Simulation summary

Hf2OsH2 [I4/mmm, tetragonal] by r2SCAN => asymmetry parameter of the electric field gradient at Hf 0.00, EFG tensor eigenvalue Vzz for H 0.14 ×10²¹ V/m², asymmetry parameter of the electric field gradient at H 0.00